TiAl3-type TaPd$_{3}$ by r²SCAN -> unit cell volume (8 atoms) 121.4 Å³
Te$_{2}$As$_{2}$S in C2/m by r²SCAN+D3(BJ) -> cell volume V (10 atoms) 255.0 Å³